With r2SCAN+rVV10, we obtain for Bi2Li4SnYb3 in I4mm, #107 a unit-cell volume (Z = 2) of 475.2 Å³ and a volume per atom of 23.76 Å³.
Calculations on Mo2W5 in Fmmm, #69 with PET-OMat-S (machine-learned potential) yield a volume of the unit cell of 449.8 Å³ and a number of formula units Z of 4.
Calculations on Co3Fe4Pt in Im-3m, #229 with LDA yield a cell volume V of 182.9 Å³ and a number of formula units Z of 2.
Calculations on Ag2CuZr in I-4m2, #119 with PBEsol yield a unit cell volume (Z = 2) of 132.2 Å³.
Calculations on ordered Ni2Ge0.5Si0.5 in R-3m, #166 with MACE-MPA-0 (machine-learned potential) yield a conventional cell volume (hexagonal axes, 18 atoms) of 236.6 Å³.
With r2SCAN, we obtain for In2N4SiZn in Pmn21, #31 a unit cell volume of 204.0 Å³, a number of formula units Z of 2 and a volume per atom of 12.75 Å³.
With HSE06, we obtain for NiRh2Ti3 in P4/mmm, #123 a cell volume (Z = 1) of 85.03 Å³.
With PET-OMAD-S (machine-learned potential), we obtain for CuMoZn2 in P4/mmm, #123 a volume of the conventional unit cell (4 atoms) of 53.09 Å³.